DFT results

With r2SCAN, we obtain for monoclinic CaIr3P2 in C2/m a density of states at the Fermi level of 0.30 per eV per atom.
Calculations on rhombohedral Gd2TeI2 in R-3m with r²SCAN+rVV10 yield a density of states at the Fermi level of 0.32 per eV per atom.